compound  symmetry  theory  density of states at the Fermi energy [per eV per atom]
Ru3GaAl2  Cmmm  r²SCAN  0.81
V-Mn-Ru compound V₄Mn₅Ru  P4/mmm  r²SCAN  0.65
Dy-Co-Ga compound DyCo₃Ga₂  P6/mmm  r²SCAN  0.56
C15 Pt₂Tm  -  r²SCAN  0.56
Sc₂RuPdC (scandium ruthenium palladium carbide)  P4/mmm  r²SCAN  0.48
Ca2RhCuGa  Imm2  r²SCAN  0.46
Sc₈C₅ (scandium carbide)  C2/m  r²SCAN  0.35
Ti5P2Te4  R-3m  r2SCAN+rVV10  0.34
Sc-Ru-Ir compound Sc₆Ru₅Ir  Immm  r²SCAN  0.62
Ti-Zn-Al compound Ti₆Zn₅Al  Cmmm  r²SCAN  0.61
TaNb₁₄Sb (tantalum niobium antimonide)  P4/mmm  r²SCAN  1.10
YCu₄Si₂ (yttrium copper silicide)  Cmmm  r²SCAN  0.27
Sc-Pd compound ScPd₅  Cmmm  r²SCAN  0.65
Y-Rh-Ag compound YRhAg₂  I4/mmm  r²SCAN  0.30
Fe-Au-Al compound Fe₂AuAl  I4/mmm  r²SCAN  0.37
La-Fe-Co compound La₂Fe₄Co₁₃  R3m  r²SCAN  0.79
Sc-Mg-Pt compound ScMg₄Pt₅  P4/mmm  r²SCAN  0.27
CaY2Zn3  P4/mmm  r²SCAN  0.70
Mn₅GeSi₂  Amm2  r²SCAN  0.33
Ba-Rh-Ga compound BaRh₂Ga₃  Cmcm  r²SCAN  0.39
CrPd6Ag  P4/mmm  r²SCAN  1.20
Ni₅Ga₂Ge (nickel gallium germanide)  I4/mmm  r²SCAN  0.42
Mn-Co compound MnCo₂  Fd-3m  r²SCAN  0.82
La-Pd-Ga compound La₈PdGa₂  C2/m  r²SCAN  0.76